crystal  symmetry  functional  remark  total magnetic moment per formula unit [μB]
Pd3Ge2O5  Cm  r2SCAN  the magnetic order is undecided  0.76